Computed values

[r2SCAN] Ca2In2O5 [Cc]: volume of the conventional unit cell (Z = 4) = 519.1 Å³
[r2SCAN] Li2BaCdSb2 [C2/m]: volume of the conventional unit cell = 314.5 Å³, number of formula units Z = 2
[r2SCAN+D3(BJ)] Zr2SnPtS8 [C2/m]: volume of the conventional unit cell = 525.0 Å³, number of atoms in the cell = 24
[PBEsol] Hg7Se6Te [R3m]: volume of the conventional unit cell (hexagonal axes, Z = 3) = 1244 Å³
[r2SCAN] V3MoRh4 [Pmma]: volume of the conventional unit cell (Z = 2) = 220.3 Å³
[r2SCAN] MnFeGe [P-3m1]: volume of the conventional unit cell = 78.72 Å³, number of atoms in the cell = 6
[r2SCAN] CaEuN2 [C2/m]: volume of the conventional unit cell = 279.2 Å³, number of atoms in the cell = 16
[LDA] Y2ScAlO6 [C2/m]: volume of the conventional unit cell = 217.5 Å³, number of formula units Z = 2
[MS1] Ba3SrO4 [Amm2]: volume of the conventional unit cell = 417.7 Å³, number of formula units Z = 2
[r2SCAN] LuUO4 [Fddd]: volume of the conventional unit cell (48 atoms) = 601.0 Å³
[PET-MAD-S 1.6 (machine-learned potential)] BaCdOPo [P6_3mc]: volume of the conventional unit cell (Z = 2) = 232.3 Å³, volume per atom = 29.03 Å³
[PBEsol] CdZnS2 [P-4m2]: volume of the conventional unit cell = 87.22 Å³, number of formula units Z = 1
[SevenNet-0 (machine-learned potential)] Pb2SnTiS6 [Pmm2]: volume of the conventional unit cell = 260.7 Å³, number of formula units Z = 1
[r2SCAN+rVV10] CsAuO2 [Cmcm]: volume of the conventional unit cell = 378.7 Å³, number of atoms in the cell = 16, volume per atom = 23.67 Å³
[r2SCAN] SrMgTiO4 [Aem2]: volume of the conventional unit cell = 337.7 Å³, number of atoms in the cell = 28
[r2SCAN+D4] Mg3SeTe2 [P3m1]: volume of the conventional unit cell = 184.4 Å³, number of formula units Z = 1, volume per atom = 30.73 Å³